{"compound": "Rb2BiMoO4(PO4)", "space_group": "Ibca", "method": "DFT-r2SCAN", "electrons per atom (filled shells, Mo 4d)": 3.5, "band centre from the valence band top (filled shells, Mo 4d) [eV]": -3.76, "electrons per atom (filled shells, P 3p)": 1.0, "band centre from the valence band top (filled shells, P 3p) [eV]": -4.69, "electrons per atom (filled shells, O 2p)": 4.9, "band centre from the valence band top (filled shells, O 2p) [eV]": -2.27}
{"compound": "In4BrCl3", "space_group": "Pmn21", "method": "r2SCAN+rVV10", "electrons per atom (filled shells, In 5s)": 1.8, "band centre from the valence band top (filled shells, In 5s) [eV]": -2.44, "electrons per atom (filled shells, In 5p)": 0.9, "electrons per atom (filled shells, Br 4p)": 5.3, "band centre from the valence band top (filled shells, Br 4p) [eV]": -2.66, "electrons per atom (filled shells, Cl 3p)": 5.4}
{"compound": "Sc2Ir2Ga3Al", "space_group": "Cm", "method": "DFT-r2SCAN", "electrons per atom (filled shells, Ga 4p)": 2.3, "band centre from the Fermi level (filled shells, Ga 4p) [eV]": -3.40, "electrons per atom (filled shells, Al 3p)": 2.2, "band centre from the Fermi level (filled shells, Al 3p) [eV]": -3.48}
{"compound": "Sc4Co3Cu", "space_group": "P4/mmm", "method": "DFT-r2SCAN", "electrons per atom (filled shells, Sc 3d)": 2.0, "band centre from the Fermi level (filled shells, Sc 3d) [eV]": -1.81, "electrons per atom (filled shells, Co 3d)": 7.9, "band centre from the Fermi level (filled shells, Co 3d) [eV]": -1.81, "electrons per atom (filled shells, Cu 3d)": 9.7, "band centre from the Fermi level (filled shells, Cu 3d) [eV]": -3.43}
{"compound": "C12H9NO3S2", "space_group": "P-1", "method": "r2SCAN+rVV10", "electrons per atom (filled shells, N 2p)": 3.5, "band centre from the valence band top (filled shells, N 2p) [eV]": -4.10, "electrons per atom (filled shells, S 3p)": 3.7, "band centre from the valence band top (filled shells, S 3p) [eV]": -4.08}
{"compound": "CeZr2MoO8", "space_group": "Cmmm", "method": "r2SCAN+U", "electrons per atom (filled shells, Mo 4d)": 3.6, "band centre from the valence band top (filled shells, Mo 4d) [eV]": -3.58, "electrons per atom (filled shells, O 2p)": 4.8, "band centre from the valence band top (filled shells, O 2p) [eV]": -3.39}
{"compound": "Sc4SbN2S", "space_group": "P-6m2", "method": "DFT-r2SCAN", "electrons per atom (filled shells, Sc 3d)": 1.7, "band centre from the Fermi level (filled shells, Sc 3d) [eV]": -3.11, "electrons per atom (filled shells, Sb 5s)": 1.6, "band centre from the Fermi level (filled shells, Sb 5s) [eV]": -10.10, "electrons per atom (filled shells, Sb 5p)": 3.6, "band centre from the Fermi level (filled shells, Sb 5p) [eV]": -3.65}
{"compound": "Co2NiInN", "space_group": "P4/mmm", "method": "DFT-r2SCAN", "electrons per atom (filled shells, Co 3d)": 7.8, "band centre from the Fermi level (filled shells, Co 3d) [eV]": -2.13, "electrons per atom (filled shells, Ni 3d)": 8.8, "band centre from the Fermi level (filled shells, Ni 3d) [eV]": -2.22, "electrons per atom (filled shells, In 5s)": 1.2, "band centre from the Fermi level (filled shells, In 5s) [eV]": -7.33}
{"compound": "AcFe3(BO3)4", "space_group": "R32", "method": "r2SCAN+U", "electrons per atom (filled shells, Fe 3d)": 5.6, "band centre from the valence band top (filled shells, Fe 3d) [eV]": -5.98, "electrons per atom (filled shells, Ac 6d)": 1.0, "band centre from the valence band top (filled shells, Ac 6d) [eV]": -3.50, "electrons per atom (filled shells, Ac 5f)": 0.4, "band centre from the valence band top (filled shells, Ac 5f) [eV]": -3.08}
{"compound": "Hf(HPO3)2", "space_group": "P-3m1", "method": "r2SCAN+rVV10", "electrons per atom (filled shells, Hf 5d)": 1.7, "band centre from the valence band top (filled shells, Hf 5d) [eV]": -3.99, "electrons per atom (filled shells, H 1s)": 1.0, "band centre from the valence band top (filled shells, H 1s) [eV]": -3.73, "electrons per atom (filled shells, P 3p)": 1.4, "band centre from the valence band top (filled shells, P 3p) [eV]": -5.29}
{"compound": "Pd6Sn2As", "space_group": "P-62m", "method": "DFT-r2SCAN", "electrons per atom (filled shells, As 4s)": 1.6, "band centre from the Fermi level (filled shells, As 4s) [eV]": -12.43, "electrons per atom (filled shells, As 4p)": 3.5, "band centre from the Fermi level (filled shells, As 4p) [eV]": -5.29}
{"compound": "C4H2N2O4", "space_group": "P212121", "method": "r2SCAN+rVV10", "electrons per atom (filled shells, C 2p)": 1.9, "band centre from the valence band top (filled shells, C 2p) [eV]": -6.70, "electrons per atom (filled shells, H 1s)": 0.5, "band centre from the valence band top (filled shells, H 1s) [eV]": -7.87, "electrons per atom (filled shells, O 2p)": 4.6, "band centre from the valence band top (filled shells, O 2p) [eV]": -3.49}
{"compound": "K2MnCr2Se6", "space_group": "C2/m", "method": "r2SCAN+rVV10", "electrons per atom (filled shells, K 3p)": 6.0, "band centre from the valence band top (filled shells, K 3p) [eV]": -14.37, "electrons per atom (filled shells, Mn 3d)": 5.3, "band centre from the valence band top (filled shells, Mn 3d) [eV]": -3.60, "electrons per atom (filled shells, Cr 3d)": 4.7, "band centre from the valence band top (filled shells, Cr 3d) [eV]": -2.18}
{"compound": "Na2MgZnF6", "space_group": "P21/c", "method": "DFT-r2SCAN", "electrons per atom (filled shells, Zn 3d)": 10, "band centre from the valence band top (filled shells, Zn 3d) [eV]": -2.36, "electrons per atom (filled shells, F 2p)": 5.8, "band centre from the valence band top (filled shells, F 2p) [eV]": -1.99}
{"compound": "V4WAl", "space_group": "Cmmm", "method": "DFT-r2SCAN", "electrons per atom (filled shells, V 3d)": 3.9, "band centre from the Fermi level (filled shells, V 3d) [eV]": -1.57, "electrons per atom (filled shells, W 5d)": 5.1, "band centre from the Fermi level (filled shells, W 5d) [eV]": -2.20, "electrons per atom (filled shells, Al 3p)": 2.6, "band centre from the Fermi level (filled shells, Al 3p) [eV]": -2.92}
{"compound": "BaMg2Au2Sn2", "space_group": "R-3m", "method": "DFT-r2SCAN", "electrons per atom (filled shells, Sn 5p)": 3.8, "band centre from the Fermi level (filled shells, Sn 5p) [eV]": -2.58}
{"compound": "CuPdF5", "space_group": "P1", "method": "r2SCAN+U+rVV10", "electrons per atom (filled shells, Cu 3d)": 9.1, "band centre from the valence band top (filled shells, Cu 3d) [eV]": -3.56, "electrons per atom (filled shells, Pd 4d)": 7.9, "band centre from the valence band top (filled shells, Pd 4d) [eV]": -2.52, "electrons per atom (filled shells, F 2p)": 5.6, "band centre from the valence band top (filled shells, F 2p) [eV]": -3.59}
{"compound": "Ta2V4In3C3", "space_group": "C2/c", "method": "DFT-r2SCAN", "electrons per atom (filled shells, Ta 5d)": 4.0, "band centre from the Fermi level (filled shells, Ta 5d) [eV]": -3.53, "electrons per atom (filled shells, V 3d)": 3.9, "band centre from the Fermi level (filled shells, V 3d) [eV]": -2.40, "electrons per atom (filled shells, In 5s)": 1.1, "band centre from the Fermi level (filled shells, In 5s) [eV]": -6.25}
{"compound": "MgCuAu3", "space_group": "C2/c", "method": "DFT-r2SCAN", "electrons per atom (filled shells, Cu 3d)": 9.8, "band centre from the Fermi level (filled shells, Cu 3d) [eV]": -2.54, "electrons per atom (filled shells, Au 5d)": 9.8, "band centre from the Fermi level (filled shells, Au 5d) [eV]": -4.81}
{"compound": "C15H14N3O2Pd", "space_group": "P-1", "method": "r2SCAN+rVV10", "electrons per atom (filled shells, N 2p)": 3.1, "band centre from the valence band top (filled shells, N 2p) [eV]": -5.65, "electrons per atom (filled shells, H 1s)": 0.7, "band centre from the valence band top (filled shells, H 1s) [eV]": -6.19, "electrons per atom (filled shells, Pd 4d)": 8.9, "band centre from the valence band top (filled shells, Pd 4d) [eV]": -1.80}
{"compound": "Ba2Rh12Si7", "space_group": "P-6", "method": "DFT-r2SCAN", "electrons per atom (filled shells, Ba 5p)": 5.9, "band centre from the Fermi level (filled shells, Ba 5p) [eV]": -12.79, "electrons per atom (filled shells, Rh 4d)": 8.4, "band centre from the Fermi level (filled shells, Rh 4d) [eV]": -2.76, "electrons per atom (filled shells, Si 3p)": 2.7, "band centre from the Fermi level (filled shells, Si 3p) [eV]": -4.02}
{"compound": "AgAuNb2Se4", "space_group": "P-3m1", "method": "DFT-r2SCAN", "electrons per atom (filled shells, Ag 4d)": 9.8, "band centre from the Fermi level (filled shells, Ag 4d) [eV]": -4.82, "electrons per atom (filled shells, Au 5d)": 9.6, "band centre from the Fermi level (filled shells, Au 5d) [eV]": -3.90, "electrons per atom (filled shells, Nb 4d)": 4.3, "band centre from the Fermi level (filled shells, Nb 4d) [eV]": -2.84}
{"compound": "C11H12ClNO4", "space_group": "P-1", "method": "r2SCAN+rVV10", "electrons per atom (filled shells, C 2p)": 2.6, "band centre from the valence band top (filled shells, C 2p) [eV]": -5.09, "electrons per atom (filled shells, H 1s)": 0.6, "band centre from the valence band top (filled shells, H 1s) [eV]": -5.93, "electrons per atom (filled shells, O 2p)": 4.7, "band centre from the valence band top (filled shells, O 2p) [eV]": -4.27}
{"compound": "NiCu9Au2", "space_group": "P-1", "method": "DFT-r2SCAN", "electrons per atom (filled shells, Ni 3d)": 9.0, "band centre from the Fermi level (filled shells, Ni 3d) [eV]": -1.34, "electrons per atom (filled shells, Cu 3d)": 9.8, "band centre from the Fermi level (filled shells, Cu 3d) [eV]": -2.82, "electrons per atom (filled shells, Au 5d)": 9.7, "band centre from the Fermi level (filled shells, Au 5d) [eV]": -5.23}
{"compound": "YAu2In4", "space_group": "P21/m", "method": "DFT-r2SCAN", "electrons per atom (filled shells, Y 4d)": 2.1, "band centre from the Fermi level (filled shells, Y 4d) [eV]": -2.59, "electrons per atom (filled shells, Au 5d)": 9.5, "band centre from the Fermi level (filled shells, Au 5d) [eV]": -5.44, "electrons per atom (filled shells, In 5s)": 1.2, "band centre from the Fermi level (filled shells, In 5s) [eV]": -5.97}
{"compound": "Sm3AuO6", "space_group": "P-1", "method": "DFT-r2SCAN", "electrons per atom (filled shells, Sm 5d)": 1.2, "band centre from the valence band top (filled shells, Sm 5d) [eV]": -2.46, "electrons per atom (filled shells, Au 5d)": 8.8, "band centre from the valence band top (filled shells, Au 5d) [eV]": -3.86, "electrons per atom (filled shells, O 2p)": 4.9, "band centre from the valence band top (filled shells, O 2p) [eV]": -1.96}
{"compound": "Dy", "space_group": "Im-3m", "method": "DFT-r2SCAN", "electrons per atom (filled shells, Dy 5d)": 2.1, "band centre from the Fermi level (filled shells, Dy 5d) [eV]": -1.08}
{"compound": "BaMg5", "space_group": "P6/mmm", "method": "DFT-r2SCAN", "electrons per atom (filled shells, Ba 5p)": 6.0, "band centre from the Fermi level (filled shells, Ba 5p) [eV]": -13.95}
{"compound": "MgInGa14", "space_group": "Amm2", "method": "DFT-r2SCAN", "electrons per atom (filled shells, In 5s)": 1.1, "band centre from the Fermi level (filled shells, In 5s) [eV]": -4.90, "electrons per atom (filled shells, In 5p)": 1.8, "band centre from the Fermi level (filled shells, In 5p) [eV]": -4.10, "electrons per atom (filled shells, Ga 4s)": 1.2, "band centre from the Fermi level (filled shells, Ga 4s) [eV]": -5.50}
{"compound": "KLiSn", "space_group": "I4/mmm", "method": "DFT-r2SCAN", "electrons per atom (filled shells, K 3p)": 6.0, "band centre from the Fermi level (filled shells, K 3p) [eV]": -15.29, "electrons per atom (filled shells, Sn 5s)": 1.6, "band centre from the Fermi level (filled shells, Sn 5s) [eV]": -6.78, "electrons per atom (filled shells, Sn 5p)": 3.5, "band centre from the Fermi level (filled shells, Sn 5p) [eV]": -1.43}
{"compound": "Sr2MgAg3Ge4", "space_group": "P-4m2", "method": "DFT-r2SCAN", "electrons per atom (filled shells, Ag 4d)": 9.8, "band centre from the Fermi level (filled shells, Ag 4d) [eV]": -5.16, "electrons per atom (filled shells, Ge 4s)": 1.7, "band centre from the Fermi level (filled shells, Ge 4s) [eV]": -8.19, "electrons per atom (filled shells, Ge 4p)": 3.5, "band centre from the Fermi level (filled shells, Ge 4p) [eV]": -2.31}
{"compound": "Ba2ScMoO6", "space_group": "I4/mmm", "method": "r2SCAN+U", "electrons per atom (filled shells, O 2p)": 5.0, "band centre from the valence band top (filled shells, O 2p) [eV]": -3.50}